Formula	Symmetry	Method	Field gradient Vzz (Ni) [×10²¹ V/m²]	Field gradient's asymmetry (Ni)	Quadrupole coupling size (Ni) [MHz]	Highest NQR line (Ni) [MHz]	Field gradient Vzz (P) [×10²¹ V/m²]	Field gradient's asymmetry (P)
F2Na4NiO7P2	Imma, no. 74	r2SCAN+U	0.29	0.22	1.14	0.575	6.47	0.26